Calculated properties

- Hf$_{2}$Pd/N-terminated diamond(110) interface: r²SCAN γ$_{int}$ 3.64 J/m^2
- SrIr$_{2}$B$_{2}$ [No. 70]: r²SCAN calculated density 10.72 g/cm^3, energy relative to competing phases -97 meV atom⁻¹, energy of cohesion 6.41 eV per atom, Fermi-level density of states 0.17 per eV per atom
- MnNiPdAl [No. 216]: r2SCAN + SOC total spin magnetisation (μ₀M_spin) 0.98 T
- Ti$_{3}$AlO [No. 63]: PBEsol+DMFT at 600 K with a fixed double counting proportion of states on the magnetic ions at the poorer edge of the DMFT band gap, defined as 0 if the gap is absent or set by a broad band 0.00 %
- C$_{5}$H$_{5}$ON$_{3}$ [No. 2]: r2SCAN+rVV10 ∂E$_{g}$/∂p -130 meV/GPa, calculated band gap volume deformation potential 1.89 eV, calculated volume deformation potential of the minimum direct band gap 1.62 eV, bulk modulus B 14.6 GPa
- K6CuF12 [R-3]: r²SCAN V$_{zz}$ at the K nucleus -1.64 ×10²¹ V/m², EFG asymmetry (K) 0.83, unsigned quadrupole coupling constant (QCC) of K 2.39 MHz, highest K NQR frequency 1.33 MHz, V$_{zz}$ at the Cu nucleus -0.112 ×10²¹ V/m², EFG asymmetry (Cu) 0.00
- KAc2NbO6 [C2/m]: r2SCAN shifted to the HSE06 gap n(0) 1.93, electronic contribution to the dielectric constant 3.74, RI at 589 nm 1.97, optical birefringence (λ → ∞) 0.023, birefringence Δn at 589 nm 0.025, V-number 38
- Mn2Ir [Pnma]: r²SCAN total DOS at the Fermi energy calculated with SOC 0.46 per eV per atom, cohesion energy calculated with SO coupling 4.68 eV per atom
- manganese tris(metaphosphate) [No. 2]: r2SCAN+U shifted to the HSE06 gap n (λ = 589 nm, E at 30° to c) 1.64, refractive index n at 27° from [100] (λ = 589 nm) 1.67, n(589 nm) at 41° from the b axis 1.77
- Hf2FeAl [P4/mmm]: r²SCAN formation enthalpy -0.27 eV per atom
- SrCaPb$_{2}$TeS$_{3}$ [No. 6]: HSEsol calculated E$_{gap}$ 2.12 eV
- La3AuN [No. 62]: r2SCAN+rVV10 nearest-neighbour La–N distance 2.58 angstrom, nearest-neighbour La–Au distance 3.06 angstrom
- La$_{8}$MgAg$_{2}$ [No. 12]: r²SCAN g(E$_{F}$) 1.04 per eV per atom
- K2SrNi4Ge4 [I4/mmm]: r2SCAN+rVV10 formation enthalpy -0.31 eV per atom
- Pb$_{3}$Sn$_{2}$Se$_{5}$ [No. 139]: HSE calculated E$_{gap}$ 0.20 eV
- La$_{3}$BiS$_{3}$ [No. 12]: GGA-PBEsol conduction-band effective mass 0.43 mₑ